DFT results

At the r2SCAN+rVV10 level, triclinic C12H14N2O10U (P-1, #2) shows a unit cell volume of 821.3 Å³, a number of atoms in the cell of 78 and a volume per atom of 10.53 Å³.

According to r2SCAN+U, orthorhombic Dy1 Ni1 O3 (Pnma, #62) has a unit cell volume (Z = 4) of 211.2 Å³.

According to MACE-MPA-0 (machine-learned potential), CuPt-ordered InGaAs2 (R3m) has a unit cell volume (hexagonal axes) of 321.9 Å³ and a number of formula units Z of 3.

At the HSEsol level, SrNi2In2 (I4/mmm) shows a unit cell volume of 202.0 Å³, a number of atoms in the cell of 10 and a volume per atom of 20.20 Å³.

According to SevenNet-0+D3(BJ) (machine-learned potential), Lu4GaNbO10 (Cc) has a unit cell volume of 900.9 Å³ and a number of atoms in the cell of 64.

According to r2SCAN+rVV10, orthorhombic Ba1 F11 P1 Pb2 (Cmmm, #65) has a unit cell volume (30 atoms) of 426.9 Å³.

At the HSE06 level, tetragonal La2 Se1 Sn1 (P4/mmm, #123) shows a unit cell volume (Z = 1) of 128.0 Å³ and a volume per atom of 32.00 Å³.

At the r2SCAN+rVV10 level, trigonal S5 Sn3 Te1 (P31m, #157) shows a unit cell volume (Z = 1) of 224.8 Å³.

At the PBEsol level, trigonal Ag2 In2 Mg1 Sr1 (P-3m1, #164) shows a unit cell volume of 144.4 Å³ and a number of formula units Z of 1.

At the PBEsol level, Ba3SeTe2 (P-6m2) shows a unit cell volume of 240.1 Å³ and a number of formula units Z of 1.

According to r2SCAN, Mg3Ni (Pnma) has a unit cell volume (Z = 4) of 294.7 Å³ and a volume per atom of 18.42 Å³.

According to r2SCAN, rhombohedral Cd1 Li2 Mg1 N2 (R3m, #160) has a unit cell volume (hexagonal axes) of 204.1 Å³, a number of formula units Z of 3 and a volume per atom of 11.34 Å³.

According to LDA, rhombohedral Ag1 O2 Tl1 (R-3m, #166) has a unit cell volume (hexagonal axes, 12 atoms) of 191.0 Å³ and a volume per atom of 15.92 Å³.

According to PBE+D3(BJ), trigonal Hg2 Sb2 Te5 (P-3m1, #164) has a unit cell volume of 266.3 Å³ and a number of atoms in the cell of 9.

According to r2SCAN+rVV10, tetragonal As1 La1 O1 Ru1 (P4/nmm, #129) has a unit cell volume (8 atoms) of 143.7 Å³.

At the MACE-MPA-0 (machine-learned potential) level, cubic Mg1 Nb1 O3 (Pm-3m, #221) shows a unit cell volume (Z = 1) of 64.62 Å³.